| formula | symmetry | theory | result |
|---|---|---|---|
| CsScS₂ | I4̄2d | r²SCAN | unit cell volume 541.1 Å³; number of formula units Z 4; volume per atom 33.82 Å³ |
| zirconium monocarbide | P6₃mc | PET-OMAD-S (machine-learned potential) | unit-cell volume 120.0 Å³; number of atoms in the cell 8 |
| Cu₄Si | I4/m | MACE-MPA-0 (machine-learned potential) | unit cell volume (10 atoms) 119.2 Å³ |
| Lu5Sb2Te2 | I4/mmm | r2SCAN+rVV10 | conventional cell volume 966.6 Å³; number of atoms in the cell 36 |